Simulation summary

[DFT-r2SCAN] GaSc4C2Sb [P-6m2]: bulk modulus = 101 GPa